{"compound": "BaCl6Pt", "space_group": "No. 148", "method": "GW (G0W0 from HSE06)", "computed bandgap [eV]": 4.35}
{"compound": "HfSiTi", "space_group": "No. 129", "method": "r2SCAN meta-GGA", "volumetric mass density [g cm⁻³]": 8.19, "cohesive energy (E_coh) [eV per atom]": 6.02, "density of states at the Fermi level [per eV per atom]": 0.475}
{"compound": "Li4TeI2", "space_group": "P-3m1", "method": "HSE06 hybrid DFT", "computed smallest direct gap [eV]": 4.50}
{"compound": "TiVO4", "space_group": "Cmmm", "method": "DFT-LDA", "net magnetization [μ_B/atom]": 0.17}
{"compound": "CsS2Th", "space_group": "No. 166", "method": "DFT (PBEsol)", "volume [Å³ per atom]": 29.2}
{"compound": "Mg3P2", "space_group": "No. 164", "method": "PET-OMat-S (machine-learned potential)", "lowest zone-center optical phonon frequency (negative if imaginary) [cm-1]": 143.6, "κl,avg (300 K) [W/m-K]": 2.345, "basal-plane (⊥ c) lattice thermal conductivity at T = 300 K [W/m-K]": 2.297, "c-axis component of the lattice thermal conductivity tensor at 300 K [W/m-K]": 2.440, "κl,avg (300 K, no isotope scattering) [W/m-K]": 2.364}
{"compound": "GeSi", "space_group": "No. 187", "method": "r2SCAN meta-GGA", "directionally averaged hole effective mass (harmonic mean) [m_0]": 0.181}
{"compound": "CuRuTi2", "space_group": "No. 123", "method": "PET-OMAD-S (machine-learned potential)", "bulk elastic modulus [GPa]": 160}
{"compound": "Ag3Pt", "space_group": "No. 47", "method": "r2SCAN meta-GGA", "formation energy from the elements [eV per atom]": -0.02}
{"compound": "B2O3", "space_group": "No. 145", "method": "DFT (PBEsol)", "ion-clamped dielectric constant": 3.07, "minimum optical phonon frequency at q = 0 [cm-1]": 87, "frequency of the highest optical mode at the Γ point (LO–TO splitting included) [cm-1]": 1406, "spectral width with ε′ < 0 between 770 and 1250 cm⁻¹ [cm-1]": 174}
{"compound": "BNa3O3", "space_group": "No. 2", "system": "start: r²SCAN", "method": "G0W0 from r²SCAN", "minimum direct gap from r²SCAN-based G₀W₀ [eV]": 6.59, "G₀W₀/r²SCAN gap difference Eg(direct) − Eg(fundamental) [eV]": 0.07}
{"compound": "F6Rb3Tl", "space_group": "No. 148", "method": "r²SCAN, of the electrons alone, at long wavelengths", "refr. index": 1.453, "birefringence Δn": 0.004}